NbCo2Cu (space group Fm-3m) / DFT (PBEsol) / conventional cell volume 192.4 Å³ / number of formula units Z 4
AlP (space group Aem2) / DFT (r2SCAN) / cell volume 522.7 Å³ / number of formula units Z 12 / volume per atom 21.78 Å³